DFT results

| formula | symmetry | case | theory | result |
|---|---|---|---|---|
| Ag5F8Sc | C2 | electrons as charge carriers | HSE06+SOC | highest power factor over relaxation time (300 K) 3.1 ×10¹⁰ W/(m K² s); highest power factor over relaxation time (600 K) 8.6 ×10¹⁰ W/(m K² s); highest power factor over relaxation time (900 K) 16 ×10¹⁰ W/(m K² s) |
| La6SSb5 | C2/m | - | r2SCAN+rVV10 | bulk modulus 60 GPa |
| AgAu3Ca2Zn4 | P-4m2 | - | r²SCAN | shear modulus 15.6 GPa; Young's modulus 43.9 GPa; Poisson ratio 0.40; density 8.70 g/cm³; hydrostatic bulk modulus 74.6 GPa; universal anisotropy index 1.5 |
| NaLiIn2O4 | I-4 | - | r²SCAN | volume 14.3 Å³/atom |
| ScZn2 | P-62m | W_Sc, on 1 of 9 sublattice sites | r2SCAN+SOC | density of states within about 0.4 eV of the Fermi level 0.456 states/eV per atom |
| Sn4H8N2S2 | C2/c | +2% biaxial strain in the (001) plane | rVV10 | theoretical smallest direct gap 1.352 eV |
| NbMnRu2 | Fm-3m | - | r²SCAN | interband ε2 (0.5 eV) 55; interband ε2 (0.75 eV) 37; interband ε2 (1 eV) 28; interband ε2 (1.25 eV) 30; interband ε2 (1.5 eV) 33; interband ε2 (2 eV) 31 |
| Pd2Hg5 | P4/mbm | - | r²SCAN | interband ε2 (0.5 eV) 102; interband ε2 (0.75 eV) 75; interband ε2 (1 eV) 39; interband ε2 (1.25 eV) 21; interband ε2 (1.5 eV) 14; interband ε2 (2 eV) 12 |